Simulation summary

* Ca2EuBi2 (P-3m1): r2SCAN+rVV10 Eu-projected spin moment magnitude from a calculation with spin-orbit coupling 6.93 μ_B
* CsBiTe2 (P6_3/mmc): r2SCAN+rVV10 shear modulus 15 GPa, Young's modulus 39 GPa
* Ni5PtZn2 (P-4m2): r²SCAN bulk modulus B_0 196 GPa
* C12H9BrN2O2S (P-1): r2SCAN+rVV10 n-type DOS effective mass 8.2 m₀, N_c at 300 K 5.9e+20 cm⁻³, E_CB2 − E_CB1 0.03 eV, m_h 3.3 m₀, effective hole mass for density of states calculations 3.7 m₀, effective density of states at the valence band edge at 300 K 1.8e+20 cm⁻³
* ScAlSe3 (Pnma): r²SCAN volumetric mass density 3.89 g cm⁻³, energy above the convex hull of competing phases -18 meV atom⁻¹, energy of cohesion 4.55 eV atom⁻¹
* GePtO4 (Cmmm): MACE-MPA-0 (machine-learned potential) lowest zone-center optical phonon frequency (negative if imaginary) 74.64 cm-1
* IrPSe (Pbca): r²SCAN stiffness matrix element C11 406 GPa, stiffness matrix element C12 76.3 GPa, stiffness matrix element C13 77.5 GPa, stiffness matrix element C22 348 GPa, stiffness matrix element C23 66.2 GPa, stiffness matrix element C33 355 GPa
* anatase TiO2 (I41/amd), Sr on Ti's site: HSE06 (remark: further charges may be stable) transition level (0/2−) above E_v 1.63 eV, transition level (0/2−) below E_c 2.03 eV
* K2NiF4-type Ba2SnO4, V_O center, Wyckoff position 4e (0, 0, 0.16), at the chemical potential limit most favorable to the defect: r2SCAN with HSE06 band edges (remark: further charges may be stable) formation energy with the Fermi level at midgap 0.34 eV
* OsBr2Cl6 (P2_1/c): r2SCAN+rVV10 effective hole mass for density of states calculations 2.2 m₀, effective density of states at the valence band edge at 300 K 7.9e+19 cm⁻³, energy separation to the next valence band of the same spin 0.23 eV
* MgCd2S2Te (P3m1), at 1.5 GPa: r²SCAN (remark: without LO-TO splitting) highest Γ-point phonon frequency 311 cm-1
* ordered Mg0.5Hg0.5Se0.5S0.5 (R3m), conduction electrons: r2SCAN + spin-orbit coupling (remark: The undoped crystal's own electrons and holes change the coefficient by 10 μV/K or more up to 10¹⁸ per cm³ at 900 K, and the second set's often at heavier doping and lower temperature too. Those values hang on the gap, and on giving electrons and holes the same relaxation time. r2SCAN usually makes a gap too narrow. HSE06 gives these bands a gap of 1.12 eV) Seebeck coefficient at 900 K and a carrier concentration of 1e+18 cm⁻³ -343 μV/K, Seebeck coefficient at 900 K and a carrier concentration of 1e+19 cm⁻³ -186 μV/K, Seebeck coefficient at 900 K and a carrier concentration of 1e+20 cm⁻³ -68 μV/K
* CaNiH3 (Pm-3m): r²SCAN ħω_p 5.26 eV, root mean square (RMS) electron velocity on the Fermi surface 7.45 ×10⁵ m/s, λ × ρ_0 13.3 ×10⁻¹⁶ Ω m²
* SrTe(100) [Fm-3m] deposited on RbBr(100) [Fm-3m]: r2SCAN+rVV10 work of separation 0.514 J/m2, minimum atom–atom distance between film and substrate 3.27 Å, interfacial dipole energy 1.34 eV
* melt-quenched amorphous TaGaOx (Ta:Ga = 94:6): r2SCAN+rVV10 (remark: a learned potential made the glass) Cahill-Watson-Pohl minimum thermal conductivity at T = 300 K 0.73 W/m-K, Cahill-Pohl minimum thermal conductivity at high temperature 0.78 W/m-K, longitudinal wave velocity 3.91 km s⁻¹, S-wave velocity 2.18 km s⁻¹
* Cu2TiS3 (C2/m), conduction electrons: r2SCAN + spin-orbit coupling (remark: The undoped crystal's own electrons and holes change the coefficient by 10 μV/K or more up to 10¹⁹ per cm³ at 600 K and up to 10²⁰ at 900 K, and the second set's often at heavier doping and lower temperature too. Those values, of which some even have their sign reversed, hang on the gap, and on giving electrons and holes the same relaxation time. r2SCAN usually makes a gap too narrow) largest ratio of power factor to scattering time at 300 K 10 ×10¹⁰ W/(m K² s), largest ratio of power factor to scattering time at 600 K 18 ×10¹⁰ W/(m K² s), largest ratio of power factor to scattering time at 900 K 20 ×10¹⁰ W/(m K² s)
* K6OSeS (P-3m1), 2 + 2 superlattice: r²SCAN mean atomic volume 27.6 Å³ per atom
* Sr4N2S (Cmcm), absolute temperature 300 K: r²SCAN size of cubic forces relative to harmonic forces in per cent for classical thermal motion 18, percentage of the inverse lifetime of heat-carrying phonons due to four-phonon collisions 14, tunnelling contribution as a percentage of thermal conductivity 15
* ordered Sr0.75Ca0.25Se (P4/mmm), hole transport: r2SCAN + spin-orbit coupling Seebeck coefficient at 300 K and a carrier concentration of 1e+18 cm⁻³ 501 μV/K, Seebeck coefficient at 300 K and a carrier concentration of 1e+19 cm⁻³ 305 μV/K, Seebeck coefficient at 300 K and a carrier concentration of 1e+20 cm⁻³ 130 μV/K, Seebeck coefficient at 300 K and a carrier concentration of 1e+21 cm⁻³ 36 μV/K
* Zr4HfAlN6 (C2/m), +1% biaxial strain in the (001) plane: r2SCAN+SOC mean density of states in a window of roughly ±0.4 eV centred on E_F 0.255 states/eV per atom
* CaLa2Cu2Zn2Si4 (Immm): r²SCAN ρλ figure of merit along the worst transport axis 111 ×10⁻¹⁶ Ω m²
* Li2AgSn2 (I4_1/amd): r2SCAN + spin-orbit coupling (remark: The undoped crystal's own electrons and holes change the coefficient by 10 μV/K or more up to 10²¹ per cm³ at 300 K, up to 10²¹ at 600 K and up to 10²¹ at 900 K, and the second set's often at heavier doping and lower temperature too. Those values hang on the overlap, and on giving electrons and holes the same relaxation time. r2SCAN can close a real gap) undoped electrical conductivity over relaxation time along the a axis at 300 K 430 ×10¹⁸ per Ω m s, undoped electrical conductivity over relaxation time along the a axis at 600 K 430 ×10¹⁸ per Ω m s, undoped electrical conductivity over relaxation time along the a axis at 900 K 430 ×10¹⁸ per Ω m s, intrinsic c-axis conductivity normalised by the relaxation time τ at 300 K 280 ×10¹⁸ per Ω m s, intrinsic c-axis conductivity normalised by the relaxation time τ at 600 K 270 ×10¹⁸ per Ω m s, intrinsic c-axis conductivity normalised by the relaxation time τ at 900 K 270 ×10¹⁸ per Ω m s
* ordered Ba0.25Ca0.75Ge2 (R32): PBEsol lowest zone-center optical phonon frequency (negative if imaginary) -38.61 cm-1
* Rb2LiRhF6 (R-3m): r2SCAN shifted to the HSE06 gap n_∞ 1.56, electronic part of the relative permittivity (ε_el) 2.44, real part of the complex refractive index at 589 nm 1.57, birefringence in the long-wavelength limit 0.014, birefringence Δn at 589 nm 0.016, Abbe number 60